Computed values

At the r²SCAN+rVV10 with HSE06 band edges level, SiGe(110) (F-43m) on an AgGaS2(101) (I-42d) substrate shows a valence offset (film less substrate) of 1.08 eV and a conduction offset (film less substrate) of -0.18 eV.